Q: What does PBE give for Co7Fe8Mn2B2 in No. 65?
A: The volume is 11 Å³ per atom.

Q: What does PBEsol give for lithium zinc thiophosphate in No. 82 (at 1.5 GPa) (remark: without LO-TO splitting)?
A: The top optical phonon is 552 cm⁻¹.

Task: estimate the r²SCAN+U result for MnCuF4 in No. 140.
Answer: density 4.78 g/cm³ and energy above competing phases -5 meV/atom

Q: What does VASP (PBE+U) give for Li–O in 400 nm of Ga18In18N36, doped to 3e16 cm⁻³?
A: The level above the valence edge is 0.6798 eV and the open-circuit voltage is 1.10 V.

Task: estimate the PBE result for VSmO3 in No. 62 (remark: 4f moments left out).
Answer: net moment 0.0 μB per atom

Q: What does linear response in r²SCAN give for HgIn in R-3m?
A: The electron-phonon coupling λ is 1.39.

Experimentally, TaS3 (phase not stated) has a density of 5.959 g/cm³ (x-ray).
Task: estimate the rev-vdW-DF2 result for TaS3 in P21/m.
Answer: density 6.37 g/cm³, energy above competing phases 34 meV/atom and states at Fermi level 0.23 per eV per atom

Task: estimate the HSE06@PBE result for YNaCs2Br6 in No. 225 (on the lattice of Cs2NaYCl6).
Answer: calculated band gap 5.5 eV

Task: estimate the HSEsol result for CsGeI2Br in No. 47 (at 0.5 GPa).
Answer: calculated smallest direct gap 2.343 eV

Task: estimate the r2SCAN result for GaAg2Ho in No. 225.
Answer: density 9.73 g/cm³, energy above competing phases 95 meV/atom and states at Fermi level 0.31 per eV per atom

Q: What does LDA give for GaY2ScN4 in No. 166?
A: The volume is 12 Å³ per atom.

Task: estimate the r2SCAN result for VFe2NiO6 in No. 7.
Answer: energy of formation -1.8 eV per atom